First-principles data

Formula	Functional	Result
Ca in a 700 nm thick Ga₂₁In₁₅N₃₆ layer doped to 1 × 10¹⁷ cm⁻³	VASP (PBE+U)	level position in the gap, Et − E_VBM 0.4558 eV; Voc 1.49 V; power conversion efficiency 20.3 %
C in Al22Ga10In4N36	VASP (PBE+U)	level position in the gap, Et − E_VBM 1.231 eV; log₁₀ of the hole capture coefficient Cp -9.26 cm³/s; peak temperature in the DLTS spectrum 633 K; radiative electron-capture coefficient Cn 0.375 10⁻¹³ cm³/s
Al₁₂Ga₂₄N₃₆ containing beryllium as an impurity	VASP (PBE+U)	level position in the gap, Et − E_VBM 0.6933 eV; peak temperature in the DLTS spectrum 272 K; Eem 2.21 eV; radiative electron-capture coefficient Cn 0.210 10⁻¹³ cm³/s
Ca–O in Al27Ga9N36	VASP (PBE+U)	level position in the gap, Et − E_VBM 0.5738 eV; hole capture barrier 0.00107 eV; log₁₀ of the hole capture coefficient Cp -8.01 cm³/s; peak temperature in the DLTS spectrum 309 K
As–Mg in Al8Ga28N36	VASP (PBE+U)	level position in the gap, Et − E_VBM 1.123 eV; log₁₀ of the hole capture coefficient Cp -10.7 cm³/s; peak temperature in the DLTS spectrum 609 K; radiative electron-capture coefficient Cn 0.642 10⁻¹³ cm³/s
4-nm-thick Ba-doped Ga₂₃In₁₃N₃₆	HSE06 with charge correction, with the valence edge from PBE+U shifted to HSE06	level position in the gap, Et − E_VBM 1.032 eV
C–Si in Al4Ga32N36	VASP (PBE+U)	level position in the gap, Et − E_VBM 0.3794 eV; hole capture barrier 5.76e-05 eV; peak temperature in the DLTS spectrum 172 K; radiative electron-capture coefficient Cn 4.41 10⁻¹³ cm³/s
Ca in a 700 nm thick Ga₁₈In₁₈N₃₆ layer doped to 1 × 10¹⁷ cm⁻³	VASP (PBE+U)	level position in the gap, Et − E_VBM 0.5029 eV; Voc 1.28 V; power conversion efficiency 11.3 %
Ca in a 400 nm thick Ga₁₉In₁₇N₃₆ layer doped to 1 × 10¹⁷ cm⁻³	VASP (PBE+U)	level position in the gap, Et − E_VBM 0.4879 eV; power conversion efficiency 17.4 %
Li–O complex in GaN	VASP (HSE06 on PBE+U geometries)	level position in the gap, Et − E_VBM 0.9414 eV; hole capture barrier 0.105 eV; peak temperature in the DLTS spectrum 393 K; radiative electron-capture coefficient Cn 0.189 10⁻¹³ cm³/s
barium–oxygen pair in a film of Ga₁₇In₁₉N₃₆ that is 5 nm thick	HSE06 with charge correction	level position in the gap, Et − E_VBM 0.6772 eV
GaN containing antimony as an impurity	VASP (HSE06 on PBE+U geometries)	level position in the gap, Et − E_VBM 1.189 eV; Eem 1.78 eV; radiative electron-capture coefficient Cn 1.97 10⁻¹³ cm³/s
Al₂₅Ga₅In₆N₃₆ containing magnesium as an impurity	VASP (HSE06 on PBE+U geometries)	level position in the gap, Et − E_VBM 0.3413 eV; log₁₀ of the hole capture coefficient Cp -5.77 cm³/s; Eem 2.68 eV; radiative electron-capture coefficient Cn 0.340 10⁻¹³ cm³/s
AlN containing beryllium as an impurity	VASP (PBE+U)	level position in the gap, Et − E_VBM 1.078 eV; hole capture barrier 0.0676 eV; log₁₀ of the hole capture coefficient Cp -5.03 cm³/s; peak temperature in the DLTS spectrum 437 K
Na–O in 25 nm of Al9Ga10In17N36	VASP (HSE06 on PBE+U geometries)	level position in the gap, Et − E_VBM 1.091 eV; nonradiative electron capture barrier 0.112 eV; log10 of the Shockley–Read–Hall lifetime -8.41 s
Ca in 400 nm of Ga20In16N36, doped to 3e16 cm⁻³	VASP (HSE06 on PBE+U geometries)	level position in the gap, Et − E_VBM 0.4797 eV; Voc 1.43 V
Sr–O in 10 nm of Ga18In18N36	VASP (PBE+U)	level position in the gap, Et − E_VBM 0.3481 eV; log₁₀ η_IQE (J = 10 A/cm²) 1.89 %
calcium–phosphorus pair in a film of Ga₁₈In₁₈N₃₆ that is 30 nm thick	VASP (HSE06 on PBE+U geometries)	level position in the gap, Et − E_VBM 0.8171 eV; nonradiative electron capture barrier 0.0899 eV; log10 of the Shockley–Read–Hall lifetime -8.91 s; η_IQE(J = 1000 A/cm²) 2.65 %
Al₁₀Ga₂₆N₃₆ containing carbon as an impurity	VASP (PBE+U)	level position in the gap, Et − E_VBM 1.075 eV; log₁₀ of the hole capture coefficient Cp -7.46 cm³/s; peak temperature in the DLTS spectrum 498 K; radiative electron-capture coefficient Cn 0.408 10⁻¹³ cm³/s
Ga₃₀In₆N₃₆ containing arsenic as an impurity	VASP (PBE)	level position in the gap, Et − E_VBM 0.1451 eV; hole capture barrier 0.00150 eV; Eem 2.31 eV; radiative electron-capture coefficient Cn 5.53 10⁻¹³ cm³/s
Al₈Ga₂₈N₃₆ containing strontium as an impurity	HSE06 with charge correction, and PBE+U band edges corrected to HSE06	level position in the gap, Et − E_VBM 1.185 eV; Eem 2.02 eV
10-nm-thick Ba-doped Al₇Ga₁₂In₁₇N₃₆	VASP (PBE+U)	level position in the gap, Et − E_VBM 1.099 eV; nonradiative electron capture barrier 0.107 eV; log10 of the Shockley–Read–Hall lifetime -8.80 s; log₁₀ η_IQE (J = 10 A/cm²) -0.916 %
C–Si complex in Ga₃₂In₄N₃₆	VASP (PBE+U)	level position in the gap, Et − E_VBM 0.2338 eV; hole capture barrier 0.0101 eV; peak temperature in the DLTS spectrum 112 K; radiative electron-capture coefficient Cn 3.39 10⁻¹³ cm³/s
Al₁₅Ga₂₁N₃₆ containing phosphorus as an impurity	VASP (PBE+U)	level position in the gap, Et − E_VBM 0.2442 eV; log₁₀ of the hole capture coefficient Cp -6.50 cm³/s; peak temperature in the DLTS spectrum 120 K; Eem 3.62 eV